Calculated properties

| Crystal | Symmetry | Theory | ρ [g/cm³] | Decomposition energy (negative if stable) [meV atom⁻¹] | Cohesive energy per atom [eV per atom] | N(EF) [per eV per atom] |
|---|---|---|---|---|---|---|
| MgPtP | F-43m | r²SCAN | 8.09 | 221 | 4.22 | 0.47 |
| BaAcPdAg | Amm2 | r²SCAN | 7.57 | 85 | 3.60 | 0.69 |